GeIn4Sb2Te in I-4, no. 82 | r2SCAN meta-GGA | volume of the conventional unit cell (16 atoms) 543.5 Å³ | volume per atom 33.97 Å³
β-platinum(II) iodide | PET-OMat-S (machine-learned potential) | volume of the conventional unit cell (12 atoms) 476.0 Å³ | volume per atom 39.67 Å³